Calculated properties

We ran r2SCAN+U on FeIn2O6Sn (P1) and found that its energy above the ground-state hull is 27 meV atom⁻¹, its crystallographic density Dx is 6.80 g cm⁻³ and its heat of formation with spin-orbit effects included is -1.818 eV atom⁻¹.

When Cl4KOOs (C2/m) is calculated with r2SCAN+rVV10, the energy above the ground-state hull is 0.0 meV atom⁻¹, the cohesive energy (E_coh) is 3.80 eV atom⁻¹, the crystallographic density Dx is 4.17 g cm⁻³ and the heat of formation with spin-orbit effects included is -1.286 eV atom⁻¹.

We ran r2SCAN+rVV10 on KSrInAs2 (C2/m) and found that its energy above the ground-state hull is 47 meV atom⁻¹, its cohesive energy (E_coh) is 3.16 eV atom⁻¹ and its crystallographic density Dx is 4.13 g cm⁻³.

When TlTa(PO4)2 (P-3m1) is calculated with DFT-r2SCAN, the energy above the ground-state hull is 8 meV atom⁻¹, the cohesive energy (E_coh) is 5.76 eV atom⁻¹, the crystallographic density Dx is 4.94 g cm⁻³ and the heat of formation with spin-orbit effects included is -2.448 eV atom⁻¹.

When C22H40N2O4 (P-1) is calculated with r2SCAN+rVV10, the energy above the ground-state hull is 91 meV atom⁻¹, the cohesive energy (E_coh) is 4.44 eV atom⁻¹ and the crystallographic density Dx is 1.21 g cm⁻³.

When Sr2Pb7O16 (R-3) is calculated with DFT-r2SCAN, the energy above the ground-state hull is 0.0 meV atom⁻¹, the cohesive energy (E_coh) is 4.11 eV atom⁻¹, the crystallographic density Dx is 8.86 g cm⁻³ and the heat of formation with spin-orbit effects included is -1.289 eV atom⁻¹.

We ran r2SCAN+rVV10 on AsSe2Te (P1) and found that its energy above the ground-state hull is 67 meV atom⁻¹, its cohesive energy (E_coh) is 2.77 eV atom⁻¹, its crystallographic density Dx is 4.70 g cm⁻³ and its heat of formation with spin-orbit effects included is -0.026 eV atom⁻¹.

Experiment gives ZnGeP2 (I-42d) a density of 4.175 g/cm³ (chalcopyrite). We ran DFT-r2SCAN on chalcopyrite zinc germanium diphosphide and found that its energy above the ground-state hull is 0.0 meV atom⁻¹, its cohesive energy (E_coh) is 3.32 eV atom⁻¹ and its crystallographic density Dx is 4.17 g cm⁻³.

We ran DFT-r2SCAN on Dy3GaNiSe7 (P6_3) (remark: 4f levels left out) and found that its energy above the ground-state hull is 26 meV atom⁻¹, its crystallographic density Dx is 6.98 g cm⁻³ and its M_tot (excl. 4f) is 0.00 μB per formula unit.

When Br2F2FeTl2 (C2/m) is calculated with r2SCAN+U+rVV10, the energy above the ground-state hull is 45 meV atom⁻¹, the crystallographic density Dx is 6.74 g cm⁻³ and the heat of formation with spin-orbit effects included is -1.533 eV atom⁻¹.

When CdPb2S6U (R3) is calculated with r2SCAN+rVV10, the energy above the ground-state hull is 87 meV atom⁻¹, the cohesive energy (E_coh) is 4.10 eV atom⁻¹, the crystallographic density Dx is 6.27 g cm⁻³ and the heat of formation with spin-orbit effects included is -0.861 eV atom⁻¹.

We ran r2SCAN+rVV10 on C9H18N2O3S (P-1) and found that its energy above the ground-state hull is 144 meV atom⁻¹, its cohesive energy (E_coh) is 4.33 eV atom⁻¹ and its crystallographic density Dx is 1.39 g cm⁻³.

When BaIn4Te7 (Pmn2_1) is calculated with r2SCAN+rVV10, the energy above the ground-state hull is 45 meV atom⁻¹, the cohesive energy (E_coh) is 3.22 eV atom⁻¹, the crystallographic density Dx is 5.55 g cm⁻³ and the heat of formation with spin-orbit effects included is -0.685 eV atom⁻¹.

We ran r2SCAN+rVV10 on C6H6AgClO4 (Cmcm) and found that its energy above the ground-state hull is 669 meV atom⁻¹, its cohesive energy (E_coh) is 4.29 eV atom⁻¹ and its crystallographic density Dx is 2.68 g cm⁻³.

We ran r2SCAN+rVV10 on C20H16Cl6N4O4 (P-1) and found that its energy above the ground-state hull is 335 meV atom⁻¹, its cohesive energy (E_coh) is 4.79 eV atom⁻¹ and its crystallographic density Dx is 1.71 g cm⁻³.

We ran DFT-r2SCAN on Ba2F2O (P4_2/mcm) and found that its energy above the ground-state hull is 100 meV atom⁻¹, its cohesive energy (E_coh) is 5.25 eV atom⁻¹ and its crystallographic density Dx is 4.38 g cm⁻³.

When ordered RuAs0.5P1.5 (Pm) is calculated with DFT-r2SCAN, the energy above the ground-state hull is 14 meV atom⁻¹, the cohesive energy (E_coh) is 4.89 eV atom⁻¹ and the crystallographic density Dx is 6.76 g cm⁻³.

We ran DFT-r2SCAN on K4O5Pa (P-1) and found that its energy above the ground-state hull is 52 meV atom⁻¹, its cohesive energy (E_coh) is 4.73 eV atom⁻¹, its crystallographic density Dx is 4.22 g cm⁻³ and its heat of formation with spin-orbit effects included is -2.368 eV atom⁻¹.

When LaNp3Rb4Se8 (R-3m) is calculated with r2SCAN+rVV10, the energy above the ground-state hull is 0.0 meV atom⁻¹, the cohesive energy (E_coh) is 4.61 eV atom⁻¹, the crystallographic density Dx is 5.83 g cm⁻³ and the heat of formation with spin-orbit effects included is -1.828 eV atom⁻¹.

We ran r2SCAN+rVV10 on C12H14Cl4CuF2N2 (P2_1/c) and found that its energy above the ground-state hull is 167 meV atom⁻¹, its cohesive energy (E_coh) is 4.54 eV atom⁻¹ and its crystallographic density Dx is 1.88 g cm⁻³.

We ran DFT-r2SCAN on CaH4Rb2 (I4/mmm) and found that its energy above the ground-state hull is 4 meV atom⁻¹, its cohesive energy (E_coh) is 2.28 eV atom⁻¹ and its crystallographic density Dx is 2.41 g cm⁻³.

We ran r2SCAN+U+rVV10 on PbMnGe2Cl8 (P-1) and found that its energy above the ground-state hull is 59 meV atom⁻¹, its crystallographic density Dx is 3.56 g cm⁻³ and its heat of formation with spin-orbit effects included is -1.114 eV atom⁻¹.

We ran r2SCAN+rVV10 on hafnium(II) chloride (P2_1/m) and found that its energy above the ground-state hull is 68 meV atom⁻¹, its cohesive energy (E_coh) is 4.92 eV atom⁻¹, its crystallographic density Dx is 6.37 g cm⁻³ and its heat of formation with spin-orbit effects included is -1.811 eV atom⁻¹.

We ran r2SCAN+rVV10 on C8H4N2O2 (P2_1/c) and found that its energy above the ground-state hull is 303 meV atom⁻¹, its cohesive energy (E_coh) is 5.52 eV atom⁻¹ and its crystallographic density Dx is 1.71 g cm⁻³.

When O4PdSm2 (Cmce) is calculated with DFT-r2SCAN (remark: 4f levels left out), the energy above the ground-state hull is 17 meV atom⁻¹ and the crystallographic density Dx is 8.01 g cm⁻³.

When C15H12MoN2O6 (P-1) is calculated with r2SCAN+rVV10, the energy above the ground-state hull is 258 meV atom⁻¹, the cohesive energy (E_coh) is 5.25 eV atom⁻¹ and the crystallographic density Dx is 1.92 g cm⁻³.

When BaMoO6V (C2) is calculated with r2SCAN+U, the energy above the ground-state hull is 91 meV atom⁻¹ and the crystallographic density Dx is 4.81 g cm⁻³.

When AmKO4 (C2/c) is calculated with DFT-r2SCAN, the energy above the ground-state hull is 88 meV atom⁻¹, the cohesive energy (E_coh) is 4.36 eV atom⁻¹, the crystallographic density Dx is 6.18 g cm⁻³ and the heat of formation with spin-orbit effects included is -2.089 eV atom⁻¹.

As measured, (H3O)Br·H2O (P21/c) has a density of 2.11 g/cm³ (solid, 258 K). We ran r2SCAN+rVV10 on (H3O)Br·H2O (P21/c) and found that its energy above the ground-state hull is 3 meV atom⁻¹, its cohesive energy (E_coh) is 3.29 eV atom⁻¹ and its crystallographic density Dx is 2.29 g cm⁻³.

When LiAuThTe3 (Cmcm) is calculated with r2SCAN+rVV10, the energy above the ground-state hull is 39 meV atom⁻¹, the cohesive energy (E_coh) is 4.21 eV atom⁻¹, the crystallographic density Dx is 7.54 g cm⁻³ and the heat of formation with spin-orbit effects included is -0.995 eV atom⁻¹.

When AgSbSe2 (Fm-3m) is measured, the formation enthalpy is -91 kJ/mol (298 K, EMF). When AgSbSe2 (halite, Fm-3m) is measured, the density is 6.6 g/cm³. We ran r2SCAN+rVV10 on silver antimony diselenide (C2/c) and found that its energy above the ground-state hull is 0.0 meV atom⁻¹, its cohesive energy (E_coh) is 3.07 eV atom⁻¹, its crystallographic density Dx is 6.52 g cm⁻³ and its heat of formation with spin-orbit effects included is -0.221 eV atom⁻¹.

We ran r2SCAN+rVV10 on Na2MgSiSe4 (I-4) and found that its energy above the ground-state hull is 32 meV atom⁻¹, its cohesive energy (E_coh) is 3.55 eV atom⁻¹ and its crystallographic density Dx is 3.31 g cm⁻³.